Simulation summary

Formula, Symmetry, Functional, Lightness (L*), CIELAB a*, b* value, CIELAB chroma
Ga3Al8, C2/m, r2SCAN, 96, 0.00, -1, 1
Zr6OS, R-3, r2SCAN, 78, 1, 0.00, 1